| formula | symmetry | theory | remark | result |
|---|---|---|---|---|
| Sr2In6Ge | P-3m1 | MACE-MPA-0 (machine-learned potential) | - | unit cell volume 256.4 Å³; number of atoms in the cell 9 |
| Ta3MoW4 | P4/mmm | HSE06 | - | unit cell volume (8 atoms) 131.6 Å³ |
| Sc6Zn2CO | Fm-3m | PBEsol | - | unit cell volume (40 atoms) 674.3 Å³; volume per atom 16.86 Å³ |
| TiVS2 | Pmc21 | PET-MAD-S 1.6 (machine-learned potential) | - | unit cell volume 115.9 Å³; number of formula units Z 2 |
| cubic perovskite CsCaBr3 | - | r²SCAN | - | unit cell volume (5 atoms) 186.0 Å³ |
| InSn3Sb | Cm | r2SCAN+rVV10 | - | unit cell volume (20 atoms) 698.4 Å³ |
| Sc2V3Si4 | P21/c | PBE | - | unit cell volume 269.6 Å³; number of atoms in the cell 18; volume per atom 14.98 Å³ |
| HgSe | P3221 | PBE | - | unit cell volume 180.1 Å³; number of formula units Z 3; volume per atom 30.01 Å³ |
| Pd4Ga3Si | R3 | r²SCAN | - | unit cell volume (hexagonal axes) 349.2 Å³; number of formula units Z 3; volume per atom 14.55 Å³ |
| Zn2Ga3MoO8 | P2221 | r²SCAN | - | unit cell volume 593.0 Å³; number of atoms in the cell 56; volume per atom 10.59 Å³ |
| CdMg3Se4 | R-3m | LDA | - | unit cell volume (hexagonal axes) 496.0 Å³; number of formula units Z 3 |
| K2GeS6O21 | P-3 | r²SCAN | - | unit cell volume 872.4 Å³; number of atoms in the cell 60 |
| LaCuC | C2/m | r²SCAN | - | unit cell volume 226.4 Å³; number of atoms in the cell 12; volume per atom 18.87 Å³ |
| La4SbP2Se | P2/m | HSE06 | - | unit cell volume (Z = 1) 235.5 Å³ |
| CsGeBrCl2 | Cm | LDA | doubtful | unit cell volume (10 atoms) 289.0 Å³ |
| Li6PCl3 | P3m1 | r²SCAN | - | unit cell volume 188.3 Å³; number of formula units Z 1 |